First-principles data

- PbSc2Te4 [C2/m]: strained cells' levels (r2SCAN, without spin-orbit coupling) deformation potential Ξ of the conduction band 2.0 eV
- MgSb2 [I4122, no. 98]: strained cells' levels (r2SCAN, without spin-orbit coupling) deformation potential Ξ of the conduction band 2.0 eV
- BaCaSn [Pnma, no. 62], temperature: 600, bands: hse06, carriers: electrons, doping: 19: strained cells' levels (r2SCAN, without spin-orbit coupling) deformation potential Ξ of the conduction band 2.8 eV
- BiInSi2Te6 [R3, no. 146], temperature: 900, bands: hse06, carriers: electrons, doping: 19: strained cells' levels (r2SCAN, without spin-orbit coupling) deformation potential Ξ of the conduction band 0.9 eV
- AcP [Fm-3m], temperature: 900, bands: hse06, carriers: electrons, doping: 19: strained cells' levels (r2SCAN, without spin-orbit coupling) deformation potential Ξ of the conduction band 5.4 eV
- Pb7Bi4Te11Se2 [P-1, no. 2], temperature: 600, bands: hse06, carriers: electrons, doping: 19: strained cells' levels (r2SCAN, without spin-orbit coupling) deformation potential Ξ of the conduction band 2.0 eV